Simulation summary

1. cubic Nd4Te3Zn (Pm-3m, #221): r2SCAN+rVV10 unit-cell volume 247.0 Å³, number of formula units Z 1
2. triclinic Mg23MoO48SnW7 (P1, #1): r2SCANh cell volume (80 atoms) 816.8 Å³, volume per atom 10.21 Å³
3. orthorhombic HgMo4Pd (Pmma, #51): DFT (r2SCAN) unit-cell volume 194.9 Å³, number of formula units Z 2
4. orthorhombic F6KTa (Cmcm, #63): DFT (PBE) unit cell volume 881.9 Å³, number of formula units Z 4